1. cubic TmTl (100)/tetragonal AgYTe2 (001) stack: r²SCAN+rVV10 shortest distance across the interface 2.93 Å, interface dipole -0.66 eV